DFT results

We ran r²SCAN+SOC on monoclinic NbSn₆OF₁₅ (space group Cc, No. 9) and found that its spin splitting of the valence band is 1 meV and its conduction band spin-splitting energy is 4 meV.
When monoclinic Cs₂HAsO₄·2H₂O (space group P2₁/c, No. 14) is calculated with r²SCAN+SOC, the spin splitting of the valence band is 0.00 meV, the α (VB spin splitting) is 0.00 eV Å, the conduction band spin-splitting energy is 0.00 meV and the linear spin-splitting coefficient of the conduction band is 0.00 eV Å.
We ran r²SCAN+SOC on rutile magnesium difluoride and found that its spin splitting of the valence band is 0.00 meV, its α (VB spin splitting) is 0.00 eV Å, its conduction band spin-splitting energy is 0.00 meV and its linear spin-splitting coefficient of the conduction band is 0.00 eV Å.
When Fr2Hf(BO3)2 (space group R-3m) is calculated with r²SCAN+SOC, the spin splitting of the valence band is 0.00 meV, the α (VB spin splitting) is 0.00 eV Å, the conduction band spin-splitting energy is 0.00 meV and the linear spin-splitting coefficient of the conduction band is 0.00 eV Å.
When monoclinic NbYCa₂O₆ (space group P2₁/c, No. 14) is calculated with r²SCAN+SOC, the spin splitting of the valence band is 0.00 meV, the α (VB spin splitting) is 0.00 eV Å, the conduction band spin-splitting energy is 0.00 meV and the linear spin-splitting coefficient of the conduction band is 0.00 eV Å.
We ran r²SCAN+SOC on monoclinic InIBr₂ (space group C2/m, No. 12) and found that its spin splitting of the valence band is 0.00 meV, its α (VB spin splitting) is 0.00 eV Å, its conduction band spin-splitting energy is 0.00 meV and its linear spin-splitting coefficient of the conduction band is 0.00 eV Å.
When rhombohedral TiGeO₃ (space group R3̄, No. 148) is calculated with r²SCAN+SOC, the spin splitting of the valence band is 0.00 meV, the α (VB spin splitting) is 0.00 eV Å, the conduction band spin-splitting energy is 0.00 meV and the linear spin-splitting coefficient of the conduction band is 0.00 eV Å.
We ran r²SCAN+SOC on orthorhombic CsNaMoO₄·2H₂O (space group P2₁2₁2₁, No. 19) and found that its spin splitting of the valence band is 7 meV and its conduction band spin-splitting energy is 0.00 meV.
We ran r²SCAN+SOC on tetragonal Zn₄AsNCl₂ (space group I4̄, No. 82) and found that its spin splitting of the valence band is 28 meV and its conduction band spin-splitting energy is 0.00 meV.
When monoclinic Cr₂InTlO₈ (space group C2/m, No. 12) is calculated with r²SCAN+SOC, the spin splitting of the valence band is 0.00 meV, the α (VB spin splitting) is 0.00 eV Å, the conduction band spin-splitting energy is 0.00 meV and the linear spin-splitting coefficient of the conduction band is 0.00 eV Å.
We ran r²SCAN+SOC on triclinic C₇H₂₄NNaO₅S₂ (space group P1̄, No. 2) and found that its spin splitting of the valence band is 0.00 meV, its α (VB spin splitting) is 0.00 eV Å, its conduction band spin-splitting energy is 0.00 meV and its linear spin-splitting coefficient of the conduction band is 0.00 eV Å.
We ran r²SCAN+SOC on tetragonal Ti₂SrBa₂O₇ (space group I4/mmm, No. 139) and found that its spin splitting of the valence band is 0.00 meV, its α (VB spin splitting) is 0.00 eV Å, its conduction band spin-splitting energy is 0.00 meV and its linear spin-splitting coefficient of the conduction band is 0.00 eV Å.
When rhombohedral ZrSc₃Na₃Se₈ (space group R3̄m, No. 166) is calculated with r²SCAN+SOC, the spin splitting of the valence band is 0.00 meV, the α (VB spin splitting) is 0.00 eV Å, the conduction band spin-splitting energy is 0.00 meV and the linear spin-splitting coefficient of the conduction band is 0.00 eV Å.
We ran r²SCAN+SOC on triclinic H₃O₅Re (space group P1̄, No. 2) and found that its spin splitting of the valence band is 0.00 meV, its α (VB spin splitting) is 0.00 eV Å, its conduction band spin-splitting energy is 0.00 meV and its linear spin-splitting coefficient of the conduction band is 0.00 eV Å.
We ran r²SCAN+SOC on orthorhombic YNaCs₂Sb₂ (space group Ibam, No. 72) and found that its spin splitting of the valence band is 0.00 meV, its α (VB spin splitting) is 0.00 eV Å, its conduction band spin-splitting energy is 0.00 meV and its linear spin-splitting coefficient of the conduction band is 0.00 eV Å.
We ran r²SCAN+SOC on monoclinic dilithium oxalate (Li₂C₂O₄) (space group P2₁/c, No. 14) and found that its spin splitting of the valence band is 0.00 meV, its α (VB spin splitting) is 0.00 eV Å, its conduction band spin-splitting energy is 0.00 meV and its linear spin-splitting coefficient of the conduction band is 0.00 eV Å.